Within r2SCAN meta-GGA, orthorhombic ZrNb2Ru3 [Cmmm] is found to have an imaginary part of the interband dielectric function at 0.5 eV of 69, an imaginary part of the interband dielectric function at 0.75 eV of 48, an imaginary part of the interband dielectric function at 1 eV of 35, an imaginary part of the interband dielectric function at 1.25 eV of 24, an imaginary part of the interband dielectric function at 1.5 eV of 22 and an imaginary part of the interband dielectric function at 2 eV of 26.
FeP3 [Im-3] was studied in r2SCAN meta-GGA, where its imaginary part of the interband dielectric function at 0.5 eV equals 17, its imaginary part of the interband dielectric function at 0.75 eV equals 21, its imaginary part of the interband dielectric function at 1 eV equals 17, its imaginary part of the interband dielectric function at 1.25 eV equals 7.6, its imaginary part of the interband dielectric function at 1.5 eV equals 5.7 and its imaginary part of the interband dielectric function at 2 eV equals 6.7.
Within r2SCAN meta-GGA, monoclinic CuAg5 [C2/m] is found to have an imaginary part of the interband dielectric function at 0.5 eV of 11, an imaginary part of the interband dielectric function at 0.75 eV of 2.8, an imaginary part of the interband dielectric function at 1 eV of 1.1, an imaginary part of the interband dielectric function at 1.25 eV of 0.53, an imaginary part of the interband dielectric function at 1.5 eV of 0.30 and an imaginary part of the interband dielectric function at 2 eV of 0.41.
monoclinic ScPd2Cu2 [C2/m] was studied in r2SCAN meta-GGA, where its imaginary part of the interband dielectric function at 3 eV equals 13 and its imaginary part of the interband dielectric function at 5 eV equals 7.2.
Within r2SCAN meta-GGA, SrHg [Pm-3m] is found to have an imaginary part of the interband dielectric function at 0.5 eV of 50, an imaginary part of the interband dielectric function at 0.75 eV of 49, an imaginary part of the interband dielectric function at 1 eV of 19, an imaginary part of the interband dielectric function at 1.25 eV of 12, an imaginary part of the interband dielectric function at 1.5 eV of 13 and an imaginary part of the interband dielectric function at 2 eV of 6.9.
SrMg2Cu2 [I4/mmm] was studied in r2SCAN meta-GGA, where its imaginary part of the interband dielectric function at 3 eV equals 5.6 and its imaginary part of the interband dielectric function at 5 eV equals 2.0.
Within r2SCAN meta-GGA, BaSr2Cu2 [P4/mbm] is found to have an imaginary part of the interband dielectric function at 0.5 eV of 68, an imaginary part of the interband dielectric function at 0.75 eV of 37, an imaginary part of the interband dielectric function at 1 eV of 30, an imaginary part of the interband dielectric function at 1.25 eV of 21, an imaginary part of the interband dielectric function at 1.5 eV of 16 and an imaginary part of the interband dielectric function at 2 eV of 13.
Within r2SCAN meta-GGA, orthorhombic Ca2AuGe2Si [Fmmm] is found to have an imaginary part of the interband dielectric function at 0.5 eV of 21, an imaginary part of the interband dielectric function at 0.75 eV of 27, an imaginary part of the interband dielectric function at 1 eV of 12, an imaginary part of the interband dielectric function at 1.25 eV of 14, an imaginary part of the interband dielectric function at 1.5 eV of 13 and an imaginary part of the interband dielectric function at 2 eV of 15.
Within r2SCAN meta-GGA, cubic Ir2ZnSi [Fm-3m] is found to have an imaginary part of the interband dielectric function at 0.5 eV of 12, an imaginary part of the interband dielectric function at 0.75 eV of 23, an imaginary part of the interband dielectric function at 1 eV of 26, an imaginary part of the interband dielectric function at 1.25 eV of 23, an imaginary part of the interband dielectric function at 1.5 eV of 20 and an imaginary part of the interband dielectric function at 2 eV of 16.
Within r2SCAN meta-GGA, Rh4Zn3In [R-3m] is found to have an imaginary part of the interband dielectric function at 0.5 eV of 24, an imaginary part of the interband dielectric function at 0.75 eV of 16, an imaginary part of the interband dielectric function at 1 eV of 14, an imaginary part of the interband dielectric function at 1.25 eV of 12, an imaginary part of the interband dielectric function at 1.5 eV of 12 and an imaginary part of the interband dielectric function at 2 eV of 16.
Within r2SCAN meta-GGA, MgNi2Sn [P63/mmc] is found to have an imaginary part of the interband dielectric function at 0.5 eV of 33, an imaginary part of the interband dielectric function at 0.75 eV of 16, an imaginary part of the interband dielectric function at 1 eV of 13, an imaginary part of the interband dielectric function at 1.25 eV of 15, an imaginary part of the interband dielectric function at 1.5 eV of 14 and an imaginary part of the interband dielectric function at 2 eV of 14.
Pt5In3 [Cmmm] was studied in r2SCAN meta-GGA, where its imaginary part of the interband dielectric function at 3 eV equals 11 and its imaginary part of the interband dielectric function at 5 eV equals 7.0.
Ni4Cu3Si [I4/mmm] was studied in r2SCAN meta-GGA, where its imaginary part of the interband dielectric function at 3 eV equals 9.0 and its imaginary part of the interband dielectric function at 5 eV equals 7.1.
Ta4MoC4 [I4/m] was studied in r2SCAN meta-GGA, where its imaginary part of the interband dielectric function at 0.5 eV equals 62, its imaginary part of the interband dielectric function at 0.75 eV equals 54, its imaginary part of the interband dielectric function at 1 eV equals 37, its imaginary part of the interband dielectric function at 1.25 eV equals 27, its imaginary part of the interband dielectric function at 1.5 eV equals 28 and its imaginary part of the interband dielectric function at 2 eV equals 23.
Within r2SCAN meta-GGA, orthorhombic Mg6Rh5In [Immm] is found to have an imaginary part of the interband dielectric function at 0.5 eV of 66, an imaginary part of the interband dielectric function at 0.75 eV of 39, an imaginary part of the interband dielectric function at 1 eV of 36, an imaginary part of the interband dielectric function at 1.25 eV of 37, an imaginary part of the interband dielectric function at 1.5 eV of 28 and an imaginary part of the interband dielectric function at 2 eV of 18.
rhombohedral Ba2PdPtCu6 [R-3m] was studied in r2SCAN meta-GGA, where its imaginary part of the interband dielectric function at 3 eV equals 11 and its imaginary part of the interband dielectric function at 5 eV equals 4.5.